1. TlYS2 [R-3m]: PBEsol entropy at 298.15 K 155.00 J/(mol K)
2. ordered Mg0.5Zn0.5Te [P3m1, No. 156]: PET-OMAD-S (machine-learned potential) entropy at 298.15 K 80.98 J/(mol K)
3. WZ InP: PET-OMAD-S (machine-learned potential) entropy at 298.15 K 65.10 J/(mol K) [experiment: InP (F-43m): standard entropy 59.8 J/(mol K) (298 K)]
4. Al3PSb2 [P3m1, No. 156]: PBEsol entropy at 298.15 K 178.68 J/(mol K)